DFT (r2SCAN) predicts that La3NiPt2ZnSn2 (No. 38) has a plasma energy of 2.97 eV, a r.m.s. Fermi speed of 3.38 ×10⁵ m/s, a ρ·λ of 21.2 ×10⁻¹⁶ Ω m², a ħω_p,min of 2.53 eV, a maximum plasma frequency of 3.40 eV and a product of resistivity and electron mean free path along the most favourable axis of 15.5 ×10⁻¹⁶ Ω m². DFT (r2SCAN) predicts that La2RhIr3 (R-3m) has a plasma energy of 2.76 eV, a r.m.s. Fermi speed of 4.01 ×10⁵ m/s, a ρ·λ of 26.7 ×10⁻¹⁶ Ω m², a ħω_p,min of 2.71 eV, a maximum plasma frequency of 2.78 eV and a product of resistivity and electron mean free path along the most favourable axis of 26.5 ×10⁻¹⁶ Ω m². DFT (r2SCAN) gives Y3Zr3CuTe2 (yttrium zirconium copper telluride) (No. 189) a plasma energy of 2.27 eV, a r.m.s. Fermi speed of 2.54 ×10⁵ m/s, a ρ·λ of 25.7 ×10⁻¹⁶ Ω m², a ħω_p,min of 1.66 eV, a maximum plasma frequency of 3.15 eV and a product of resistivity and electron mean free path along the most favourable axis of 13.4 ×10⁻¹⁶ Ω m². DFT (r2SCAN) predicts that intermetallic Y3Pd8Cu (No. 160) has a plasma energy of 3.24 eV, a r.m.s. Fermi speed of 3.77 ×10⁵ m/s, a ρ·λ of 18.7 ×10⁻¹⁶ Ω m², a ħω_p,min of 3.02 eV, a maximum plasma frequency of 3.35 eV and a product of resistivity and electron mean free path along the most favourable axis of 17.9 ×10⁻¹⁶ Ω m². DFT (r2SCAN) gives La5Ge3F (No. 140) a plasma energy of 1.67 eV, a r.m.s. Fermi speed of 2.01 ×10⁵ m/s, a ρ·λ of 39.3 ×10⁻¹⁶ Ω m², a ħω_p,min of 1.32 eV, a maximum plasma frequency of 1.82 eV and a product of resistivity and electron mean free path along the most favourable axis of 33.5 ×10⁻¹⁶ Ω m². r²SCAN+rVV10 gives AgSn4Te5 (silver tin telluride) (No. 139) a plasma energy of 3.35 eV, a r.m.s. Fermi speed of 5.62 ×10⁵ m/s, a ρ·λ of 26.5 ×10⁻¹⁶ Ω m², a ħω_p,min of 3.16 eV, a maximum plasma frequency of 3.70 eV and a product of resistivity and electron mean free path along the most favourable axis of 22.2 ×10⁻¹⁶ Ω m². DFT (r2SCAN) predicts that intermetallic V2CoRh6 (No. 69) has a plasma energy of 4.80 eV, a r.m.s. Fermi speed of 4.11 ×10⁵ m/s, a ρ·λ of 9.80 ×10⁻¹⁶ Ω m², a ħω_p,min of 4.06 eV, a maximum plasma frequency of 5.29 eV and a product of resistivity and electron mean free path along the most favourable axis of 8.30 ×10⁻¹⁶ Ω m². DFT (r2SCAN) gives Ni14RhGa (Amm2) a plasma energy of 4.39 eV, a r.m.s. Fermi speed of 2.68 ×10⁵ m/s, a ρ·λ of 9.01 ×10⁻¹⁶ Ω m², a ħω_p,min of 4.08 eV, a maximum plasma frequency of 4.69 eV and a product of resistivity and electron mean free path along the most favourable axis of 8.28 ×10⁻¹⁶ Ω m². DFT (r2SCAN) predicts that Y4AgAl3 (P4/mmm) has a plasma energy of 2.86 eV, a r.m.s. Fermi speed of 3.68 ×10⁵ m/s, a ρ·λ of 24.9 ×10⁻¹⁶ Ω m², a ħω_p,min of 2.50 eV, a maximum plasma frequency of 3.03 eV and a product of resistivity and electron mean free path along the most favourable axis of 21.0 ×10⁻¹⁶ Ω m². DFT (r2SCAN) predicts that Nb6RuPd (I4/mmm) has a plasma energy of 4.07 eV, a r.m.s. Fermi speed of 3.55 ×10⁵ m/s, a ρ·λ of 12.1 ×10⁻¹⁶ Ω m², a ħω_p,min of 3.22 eV, a maximum plasma frequency of 4.44 eV and a product of resistivity and electron mean free path along the most favourable axis of 10.5 ×10⁻¹⁶ Ω m². DFT (r2SCAN) gives intermetallic Ca2Au2Al (No. 12) a plasma energy of 3.67 eV, a r.m.s. Fermi speed of 4.36 ×10⁵ m/s, a ρ·λ of 17.6 ×10⁻¹⁶ Ω m², a ħω_p,min of 2.76 eV, a maximum plasma frequency of 4.09 eV and a product of resistivity and electron mean free path along the most favourable axis of 14.4 ×10⁻¹⁶ Ω m². DFT (r2SCAN) gives intermetallic BaRhPdAl5 (No. 44) a plasma energy of 4.64 eV, a r.m.s. Fermi speed of 6.63 ×10⁵ m/s, a ρ·λ of 15.8 ×10⁻¹⁶ Ω m², a ħω_p,min of 3.40 eV, a maximum plasma frequency of 5.65 eV and a product of resistivity and electron mean free path along the most favourable axis of 11.0 ×10⁻¹⁶ Ω m².